compound & symmetry & method & result \\
\hline
monoclinic lanthanum disulphide & - & r2SCAN & cell volume V (Z = 4) 279.6 Å³ \\
rhombohedral LaPtCuGa & No. 160 & PBEsol & volume of the conventional unit cell (hexagonal axes) 238.1 Å³; number of atoms in the cell 12 \\
tetragonal Ba2SnSi2O8 & No. 100 & r2SCAN & unit cell volume (Z = 2) 390.5 Å³ \\
tetragonal Ni2AlSi3 & No. 115 & r2SCAN & cell volume 79.44 Å³; number of formula units Z 1 \\
NaLuS2 & R-3m & B3LYP & unit cell volume (hexagonal axes) 271.1 Å³; number of formula units Z 3; volume per atom 22.59 Å³ \\
Rb3MgH5 & I4/mcm & r2SCAN & unit-cell volume 764.3 Å³; number of formula units Z 4; volume per atom 21.23 Å³ \\
tetragonal NbRu5Ge4 & No. 123 & r2SCAN & conventional cell volume (10 atoms) 140.1 Å³ \\
orthorhombic Rh2Ni2MgIn3 & No. 69 & MACE-MPA-0 (machine-learned potential) & cell volume (32 atoms) 511.8 Å³; volume per atom 15.99 Å³ \\
monoclinic Pb2Sn2HgSe5 & No. 8 & PBEsol & cell volume V 540.6 Å³; number of atoms in the cell 20; volume per atom 27.03 Å³ \\
monoclinic C4H2OS4 & No. 14 & r2SCAN+rVV10 & unit-cell volume 636.2 Å³; number of formula units Z 4 \\
cubic Nb4Rh4Sn3Sb & No. 215 & r2SCAN+SOC & unit cell volume 234.7 Å³; number of atoms in the cell 12 \\
tetragonal potassium chloropalladite & No. 139 & PBE & volume of the conventional unit cell 392.9 Å³; number of formula units Z 2; volume per atom 28.06 Å³ \\
rhombohedral Ga7N4As3 & No. 160 & PET-OMAD-S (machine-learned potential) & cell volume (hexagonal axes, Z = 3) 660.3 Å³; volume per atom 15.72 Å³ \\
Sr6TaS8 & Fm-3m & SevenNet-0 (machine-learned potential) & volume of the conventional unit cell (60 atoms) 1690 Å³ \\
monoclinic Zn15BO16 & No. 8 & r2SCANh & unit cell volume (Z = 2) 725.8 Å³ \\
Al2NP & P3m1 & LDA & unit cell volume (4 atoms) 58.78 Å³ \\
monoclinic Pt2CuAl5 & No. 6 & BEEF-vdW & cell volume 121.0 Å³; number of atoms in the cell 8 \\
GdTeBr & Pmmn & r2SCAN & volume of the conventional unit cell 222.8 Å³; number of atoms in the cell 6 \\
Heusler LiNi2Ge & Fm-3m & r2SCAN & conventional cell volume (Z = 4) 177.3 Å³ \\
FeSbO4 & P21/c & r2SCAN+rVV10 & volume of the conventional unit cell 132.0 Å³; number of atoms in the cell 12 \\
RbCrPbO4 & Pnma & PBE+U & volume of the unit cell (28 atoms) 500.1 Å³ \\
trigonal BaBePH & No. 156 & HSE06 & unit-cell volume (4 atoms) 68.54 Å³ \\
monoclinic Na2Eu3 & No. 12 & r2SCAN+rVV10 & cell volume V 809.0 Å³; number of atoms in the cell 20 \\
orthorhombic Sn4Hg4Te3Se5 & No. 35 & r2SCAN+rVV10 & cell volume 977.5 Å³; number of formula units Z 2 \\
β-wolfram & - & EAM (force field) & volume of the conventional unit cell 132.7 Å³; number of atoms in the cell 8 \\
CdNiO2 & P3m1 & PET-OMat-S (machine-learned potential) & cell volume (Z = 1) 57.99 Å³ \\
tetragonal ordered Sn0.25Ge0.625Si0.125 & No. 121 & PET-OMAD-S (machine-learned potential) & cell volume (16 atoms) 401.9 Å³ \\
Na3PS4 & P-43m & HSE06 & unit cell volume (Z = 1) 316.6 Å³; volume per atom 39.57 Å³ \\
tetragonal Sn4HgSeTe4 & No. 107 & SevenNet-l3i5 (machine-learned potential) & cell volume V 629.9 Å³; number of formula units Z 2 \\
monoclinic ordered Ge0.5Si1.5C3 & No. 8 & PET-OMAD-S (machine-learned potential) & volume of the conventional unit cell 194.8 Å³; number of atoms in the cell 20 \\
cubic BSbO4 & No. 216 & WC & cell volume 456.1 Å³; number of atoms in the cell 24; volume per atom 19.00 Å³ \\
rhombohedral HfAl4C5 & No. 166 & r2SCAN & unit-cell volume (hexagonal axes) 306.9 Å³; number of formula units Z 3 \\